Calculated properties

At the PBE0 level, K2SO4 (space group Pnma) shows a unit cell volume (28 atoms) of 444.9 Å³.
At the WC level, rhombohedral HgAsSe2 (space group R-3m) shows a cell volume V (hexagonal axes) of 274.7 Å³, a number of atoms in the cell of 12 and a volume per atom of 22.90 Å³.
According to MACE-MPA-0 (machine-learned potential), rhombohedral RbZnCdBO3Cl2 (space group R3) has a volume of the conventional unit cell (hexagonal axes, 27 atoms) of 649.3 Å³ and a volume per atom of 24.05 Å³.
According to vdW-DF-cx, tetragonal Ba3InS4Cl (space group I4/mcm) has a volume of the conventional unit cell of 981.0 Å³ and a number of atoms in the cell of 36.
At the PBE level, monoclinic SnSi3C2Ge2 (space group Cm) shows a unit-cell volume of 262.7 Å³, a number of formula units Z of 2 and a volume per atom of 16.42 Å³.
According to r2SCAN+U, tetragonal IrV2O5 (space group P4/mmm) has a unit cell volume (8 atoms) of 88.00 Å³.
According to LDA, orthorhombic LaGaSe2 (space group Pmc21) has a unit cell volume of 187.2 Å³ and a number of atoms in the cell of 8.
According to rVV10, rhombohedral LaHBrI (space group R3m) has a volume of the conventional unit cell (hexagonal axes, 12 atoms) of 335.3 Å³.
According to MACE-MPA-0 (machine-learned potential), monoclinic Mg2LiTlSe4 (space group Cm) has a volume of the unit cell of 446.8 Å³ and a number of formula units Z of 2.
According to LDA, trigonal IrRhCu2 (space group P3m1) has a cell volume V of 50.29 Å³ and a number of atoms in the cell of 4.
According to r2SCAN, tetragonal Sr2CoRu3Si4 (space group P-4m2) has a cell volume V of 178.8 Å³ and a number of formula units Z of 1.
At the PET-MAD-S 1.6 (machine-learned potential) level, cubic Li2AgSn (space group Fm-3m) shows a unit cell volume (16 atoms) of 272.8 Å³ and a volume per atom of 17.05 Å³.
At the HSE06+D3(BJ) level, Zn2SeCl2 (space group C2/m) shows a cell volume V (10 atoms) of 198.5 Å³.
According to LDA, hexagonal TaNiAl (space group P-6m2) has a unit cell volume of 41.36 Å³ and a number of atoms in the cell of 3.
According to r2SCAN, CsSi2BO6 (space group Pm) has a unit cell volume (Z = 2) of 281.8 Å³.
According to r2SCAN, orthorhombic Mg3Ag5 (space group Cmmm) has a unit cell volume of 283.0 Å³ and a number of atoms in the cell of 16.
At the rev-vdW-DF2 level, NbReS2Se2 (space group P3m1) shows a cell volume V of 117.7 Å³, a number of atoms in the cell of 6 and a volume per atom of 19.61 Å³.
At the r2SCAN level, tetragonal BaSiAs2 (space group I-4m2) shows a cell volume V of 204.3 Å³ and a number of formula units Z of 2.
At the HSE06+D3 level, triclinic HgGa2SeS3 (space group P1) shows a volume of the conventional unit cell of 157.8 Å³, a number of atoms in the cell of 7 and a volume per atom of 22.54 Å³.
At the r2SCAN+U level, orthorhombic Sr8Mn7O22 (space group Cmce) shows a unit cell volume (148 atoms) of 1862 Å³ and a volume per atom of 12.58 Å³.
According to rVV10, antimonselite (Sb2Se3) has a conventional cell volume of 577.0 Å³, a number of formula units Z of 4 and a volume per atom of 28.85 Å³.
According to MACE-MPA-0 (machine-learned potential), orthorhombic Mg3B2Se6 (space group Pnnm) has a volume of the conventional unit cell of 484.7 Å³, a number of formula units Z of 2 and a volume per atom of 22.03 Å³.
At the PBEsol level, SnGe2Te3 (space group P3m1) shows a unit cell volume of 166.1 Å³ and a number of formula units Z of 1.
At the r2SCAN+rVV10 level, tetragonal HfTiMoPd (space group P4mm) shows a volume of the unit cell (Z = 1) of 66.90 Å³.